r2SCAN+rVV10 gives Ba8P3NI4 [R-3m, No. 166] a formation energy from the elements of -1.58 eV atom⁻¹.

r2SCAN predicts that Sr2Mn3As2O2 [I-4m2, No. 119] has a net magnetic moment μ of 0.52 μB per atom.

r2SCAN+rVV10 with HSE06 band edges predicts that a F_Se center in Sc2TeSe2 [Immm, No. 71] (at the chemical potential limit most favorable to the defect) has a formation energy with the Fermi level at midgap of 0.93 eV.

r2SCAN+U gives tavorite-type Fe(SO4)(OH) an atomic volume of 10.7 Å³ per atom.

HSE06 gives Al on Si's site next to interstitial Na in α-quartz SiO2 [P3221] (remark: the host may rearrange around Al_Si–Na_i(-2); some electrons of Al_Si–Na_i(-2) may be the host's own; shallow levels aren't counted) a lowest stable charge state of -2 e.

r2SCAN predicts that Hf4GeC3 [P63/mmc, No. 194] has a DOS at the Fermi level (SOC included) of 0.23 per eV per atom.

r2SCAN+rVV10 predicts that BaSrCuS3 [Cmcm, No. 63] has an average volume of barium atoms by Bader partitioning of 26.6 Å³, an average volume of strontium atoms by Bader partitioning of 18.1 Å³, an average volume of copper atoms by Bader partitioning of 13.6 Å³ and an average volume of sulfur atoms by Bader partitioning of 30.8 Å³.

r2SCAN gives TaMn4Os [F-43m, No. 216] (remark: without LO-TO splitting) a highest-frequency Γ mode without LO–TO splitting of 284 1/cm.

r2SCAN predicts that ZnAs2 [I4122, No. 98] has a Fröhlich coupling constant α for electrons of 0.256, a polaron binding energy for electrons of 4.9 meV, an e⁻ polaron eff. mass of 0.20 m0, a Fröhlich α (holes) of 0.273, a hole polaron stabilization energy of 5.2 meV and a hole-polaron mass m_pol of 0.25 m0.

r2SCAN gives Na4OsH6 [R-3c, No. 167] (evaluated at temperature T = 300 K) a c-axis lattice thermal conductivity of 3.7 W/(m·K).

r2SCAN predicts that EuIrP [P213, No. 198] has an electric field gradient asymmetry η at the europium nucleus of 0.00, a P-site V_zz of 2.16 ×10²¹ V/m² and an electric field gradient asymmetry η at the phosphorus nucleus of 0.00.

r2SCAN+U gives a random alloy of VAlO3 [C2/c] a formation energy from the elements of -2.92 eV atom⁻¹.